Crystal	Space group	System	Method	Remark	Result	experiment
β-Ni₂As₂O₇	C2/m	-	r2SCAN+U	-	formation energy from the elements -1.38 eV/atom	-
Ba₂ZnTaO₆	Fm-3m	-	DFT-r2SCAN	-	on-site magnetic moment m_Zn 0.08 Bohr magnetons; on-site magnetic moment m_O 0.16 Bohr magnetons	-
ZnRuSbO₆	P4₂nm	at T = 600 K	DFT-r2SCAN	-	median free path ℓ of the phonons that carry heat 24 nm; median velocity of the phonons responsible for heat conduction 3.5 km s⁻¹; τ_median of heat-conducting phonons 6.0 ps	-
glassy Hf₁₈.₁₈Si₁₈.₁₈O₄₅.₄₅N₁₈.₁₈	-	Cl_O center, mean value for the sites sampled	DFT-HSE06	this method missed its lab check in oxides; a learned potential made the glass; only 3 of 6 sites gave a value	vertical charge transition level above the VBM, charge 0 to +1 1.48 eV; vertical (Franck–Condon) 0 → +1 transition level below the CBM 2.92 eV; vertical charge transition level above the VBM, charge 0 to -1 4.43 eV; vertical (Franck–Condon) 0 → -1 transition level below the CBM -0.03 eV	-
CdBe₂S₂Se	Imm2	-	DFT-r2SCAN	-	lowest zone-center optical phonon frequency (negative if imaginary) 86.19 cm^-1; mean high-frequency relative permittivity 5.572; zero-frequency electronic refractive index (directional average) 2.361	-
C18H20Cl6N2Si2	P-1	-	r2SCAN+rVV10	-	C44 7.9 GPa; C55 9.2 GPa; C66 6.4 GPa; C14 -3.3 GPa; C15 1.2 GPa; C16 -0.3 GPa	-
Tb5C2Br9	P21/c	-	r2SCAN+rVV10 shifted to the HSE06 gap	-	n(589 nm) at 58° from c 2.25; refractive index for 589 nm light polarised parallel to the b-axis 2.29; principal refractive index at 589 nm (27° from a) 2.35	-
Cs₃Ca₂At₂Br₅	I4/mmm	-	r2SCAN+rVV10 shifted to the HSE06 gap	-	photon energy hν at the 1 per micron onset of direct absorption 4.70 eV; calculated onset–gap separation (E_onset − E_gap) 0.04 eV; photon energy hν at the 10 per micron onset of direct absorption 5.27 eV; linear absorption coefficient (direct transitions, 589 nm) 0.00 per μm; ideal PCE at 0.5 μm absorber thickness (direct transitions only) 0.0 %	-
VO2	I4/m	-	r2SCAN+U	-	vanadium electric field gradient (V_zz) 3.30 ×10²¹ V/m²; V quadrupolar asymmetry parameter η_Q 0.15; magnitude of the V quadrupole coupling constant 4.15 MHz; frequency of the uppermost V NQR line 0.888 MHz	-
Na₂Rh₁₂Si₇	P-6	-	DFT-r2SCAN	-	average volume per atom 14.5 Å3/atom	-
NiCrN₂	I-42d	-	DFT-r2SCAN	-	intensity reflection coefficient at 450 nm 50 %; intensity reflection coefficient at 550 nm 48 %; intensity reflection coefficient at 633 nm 45 %; intensity reflection coefficient at 650 nm 46 %	-
SrCaSi₂	Amm2	-	DFT-r2SCAN	-	wavelength of the dip in reflectivity 740 nm; reflectance at the dip 28 %	-
HfFe₂	Fd-3m	tetrahedral spin order	DFT-PBEsol	-	net magnetization 0.00 μB per atom	HfFe2 (MgCu2 type, Fd-3m): saturation moment per atom = 0.973 μB
In₂MoO₆	P4₂/mnm	-	r2SCAN with spin–orbit coupling	The undoped crystal's own electrons and holes change the coefficient by 10 μV/K or more up to 10¹⁸ per cm³ at 900 K, and the second set's often at heavier doping and lower temperature too. Those values hang on the gap, and on giving electrons and holes the same relaxation time. r2SCAN usually makes a gap too narrow. HSE06 gives these bands a gap of 2.32 eV	intrinsic electrical conductivity in the a direction divided by the relaxation time at 900 K 0.0012 ×10¹⁸ per Ω m s; intrinsic σ/τ along c at 900 K 0.0027 ×10¹⁸ per Ω m s	-
MnAuSi₂	Pmma	-	DFT-r2SCAN	-	formation energy from the elements -0.12 eV/atom	-
2H-ZnS	-	+0.75% uniaxial strain parallel to [1-100]	SCAN0	-	calculated band gap E_g 4.41 eV	unstrained ZnS (2H, P63mc): band gap = 3.91 eV (2 K, gap at Gamma)
CrNiIr₂	I4/mmm	-	DFT-r2SCAN	-	avg. Im ε_inter for λ from 800 to 2500 nm 61	-
K₃Mg₂NpS₆	C2/m	-	DFT-HSE06	-	calculated minimum direct band gap 2.06 eV	-
RbOH·H₂O	Cmc2₁	-	DFT-r2SCAN	-	electron effective mass 0.46 m_e	-
Pb₂CN₂Cl₂	C2/m	-	DFT-HSE06	doubtful: it includes the strain energy of another functional's geometry	formation energy from the elements -0.49 eV/atom	-
RbRhSeS	R3m	-	DFT-r2SCAN	-	splitting of the top two valence bands 0.35 eV	-
Ni₆BSn₂	Fm-3m	-	MACE-MPA-0 (machine-learned potential)	-	lowest zone-center optical phonon frequency (negative if imaginary) 89.17 cm^-1	-
HfNi₂Zn	P4/mmm	-	DFT-HSE06	without LO-TO splitting	highest-frequency Γ mode without LO–TO splitting 209 cm^-1	-
K4Er3ScO8	R-3m	Sc vacancy	r2SCAN with HSE06 band edges	-	zero-phonon energy for electron capture at a centre of charge -2 3.40 eV; lattice relaxation energy for electron capture by the -2 charge state 1.11 eV; average phonon energy ⟨ħω⟩ for electron trapping at a defect of charge -2 40 meV; HR factor S, lower limit (e⁻ capture, charge state -2) 27.4; classical electron capture barrier ΔE_b (initial charge -2) 1.18 eV; emission peak energy for radiative electron capture in charge state -2 2.29 eV	-
Y₂Ag₇O₂IBr₇Cl	I4mm	-	DFT-r2SCAN	-	D_calc 6.00 g/cm^3; energy relative to the most stable decomposition products 44 meV atom⁻¹; energy of cohesion 3.56 eV/atom	-
Gd7Rh3	P63mc	-	DFT-r2SCAN	-	density of states at the Fermi level 0.78 per eV per atom	-
CuGa2AsTe2	I-4m2	temperature: 300	Boltzmann equation in the hybrid HSE06	-	average lattice thermal conductivity at 300 K from the Boltzmann transport equation (HSE06) 11.76 W m-1 K-1; κ_L along the lowest-κ direction at 300 K (HSE06, BTE) 7.62 W m-1 K-1; anisotropy factor κ_lat(max)/κ_lat(min) at T = 300 K from the BTE with the HSE06 hybrid functional 1.81; phonon ⟨Γ/ω⟩ at 300 K (HSE06, BTE) 0.77 %; HSE06 BTE fraction of phonon thermal conductivity arising from intermode tunneling at 300 K 0.56 %	-
Hg₅Se₄S	P3m1	-	r2SCAN+rVV10	-	D_calc 7.92 g/cm^3; energy relative to the most stable decomposition products 36 meV atom⁻¹; energy of cohesion 1.97 eV/atom; electronic DOS g(E_F) 0.01 per eV per atom	-
SrAuScTe₃	P2₁/m	V_Te center, crystallographic site 2e at (0.71, 0.25, 0.46), synthesis conditions most favoring the defect	r2SCAN+rVV10 with HSE06 band edges	further charges may be stable	E_form at the VBM (q = +2) 2.12 eV; E_form at the VBM (q = 0) 1.33 eV	-
γ-CuBr	F-43m	using the r²SCAN-relaxed structure	DFT-PBEsol	on the structure from r²SCAN, of the electrons alone, at long wavelengths	refractive index n 2.61; birefringence 0.000	refractive index = 2.117 (cubic, single crystal, at 589 nm, 298 K)
triclinic CaSi₂O₅	-	-	DFT-r2SCAN	-	effective electron mass at 34° to the a* axis 0.43 m_e; m_e* at 27° from b 0.50 m_e; electron effective mass at 27° from the normal to the ab plane 0.51 m_e	-
LiBiS₂	R-3m	+1.5% (0001) biaxial strain	DD-r2SCANH	-	calculated E_g^dir 2.114 eV	-